Compound  Space group  System  Theory  Remark  Density of states N(E) averaged over approximately E_F ± 0.4 eV [states/eV per atom]
VWNi₈  Pmmn  (2,2) superlattice  r²SCAN-L  doubtful: the average over energy may be far from the value at the Fermi level itself, and can even change the other way  1.391